Calculated properties

Within r2SCAN+rVV10, Ag2ReICl5 (Imma) is found to have a unit cell volume of 974.9 Å³ and a number of formula units Z of 4.